RhGe in Pnma by r2SCAN → electrical resistivity of a square nanowire 8 nm wide at 300 K (r2SCAN, with any SOC correction) 25.6 micro-ohm cm, electron Drude lifetime τD at T = 300 K from r2SCAN, with spin–orbit correction if any 6.8 fs, phonon-limited electrical resistivity at 77 K from the Ziman formula 7.95 micro-ohm cm, Drude plasma energy at the r2SCAN level, with any correction for the spin-orbit interaction 4.18 eV, relative increase in electron-phonon resistivity with temperature at 300 K in r²SCAN (spin-orbit correction included, if any) 0.351 % per K, ratio of worst-direction to best-direction resistivity in r2SCAN, after any SOC correction 5.31
Ca5YSe6 in C2/m, #12 by r²SCAN+rVV10 → number of electrons in occupied 4d states per Y atom 2.0, number of electrons in occupied 4p states per Se atom 5.3, occupied Se 4p band centre relative to EF -4.52 eV
Ti9Se2 in Pbam, #55, (100) face, half a plane of Ti termination above half a plane of Ti, half a plane of Ti, half a plane of Ti and Se by r2SCAN → work function Φ 3.4 eV
Rh2TiSi in I4/mmm, #139 by r2SCAN → modulus of rigidity 72 GPa, modulus of elasticity 196 GPa